First-principles data

trigonal LiLuTeS (space group P3m1) by r2SCAN with spin–orbit coupling -> VB spin splitting 0.00 meV, CB spin splitting 25 meV
hexagonal Sc3RhAl3Si2 (space group P-62m) by PBEsol -> bulk elastic modulus 118 GPa
cubic CaLaMgIn (space group F-43m) by r2SCAN -> mean net atomic charge of Ca from Bader analysis 1.29 e, mean net atomic charge of La from Bader analysis 0.97 e, mean net atomic charge of Mg from Bader analysis -0.32 e, mean net atomic charge of In from Bader analysis -1.94 e
monoclinic Ca3Y2Sb4 (space group P21/c) by r2SCAN -> net spin moment 0.00 Bohr magnetons per atom